DFT results

[BEEF-vdW] Co₃Si [P6₃/mmc, #194]: cell volume = 84.12 Å³, number of atoms in the cell = 8
[DFT-PBE] ordered InAs₀.₂Sb₀.₈ [Imm2, #44]: unit cell volume (20 atoms) = 701.3 Å³
[DFT-r2SCAN] ordered Cd₀.₂₅Zn₀.₇₅WO₄ [P2, #3]: conventional cell volume (24 atoms) = 272.7 Å³
[r2SCANh] Sr₂MnGe₃P₆O₂₄ [P1̄, #2]: volume of the unit cell (Z = 2) = 848.9 Å³, volume per atom = 11.79 Å³
[DFT-PBE] BiRbGeS₄ [P2₁/c, #14]: conventional cell volume = 818.2 Å³, number of formula units Z = 4
[MACE-MPA-0 (machine-learned potential)] ZnCd₄S₃Se₂ [R3m, #160]: volume of the conventional unit cell (hexagonal axes) = 796.4 Å³, number of formula units Z = 3, volume per atom = 26.55 Å³
[DFT-r2SCAN] Cs6Sn2Bi3Sb3 [P1]: unit-cell volume (14 atoms) = 656.9 Å³
[DFT-PBEsol] Bi₃ScS₆ [P2₁/m, #11]: volume of the unit cell (Z = 2) = 471.8 Å³
[DFT-PBEsol] MoTa₇N₈ [P6̄m2, #187]: unit cell volume = 168.5 Å³, number of formula units Z = 1
[BEEF-vdW] Ti₅ZrN [Cm, #8]: unit cell volume (14 atoms) = 228.9 Å³
[HISS] Ru₄MoHf₅ [P4/mmm, #123]: conventional cell volume = 170.3 Å³, number of atoms in the cell = 10, volume per atom = 17.03 Å³
[r2SCAN+D3(BJ)] CH3N3O2S [P-1]: conventional cell volume (Z = 2) = 222.2 Å³
[DFT-r2SCAN] RbHgF3 [R-3c]: unit cell volume (hexagonal axes) = 649.8 Å³, number of atoms in the cell = 30
[DFT-r2SCAN] LaScPt2Ge2 [P-3m1]: unit cell volume (Z = 1) = 119.4 Å³
[DFT-HSE06] Ga₃PtSr [I4mm, #107]: volume of the unit cell (10 atoms) = 206.7 Å³, volume per atom = 20.67 Å³
[MS-B86bl] Cu₃Sr₂BaAs₃ [R32, #155]: unit-cell volume (hexagonal axes) = 641.2 Å³, number of atoms in the cell = 27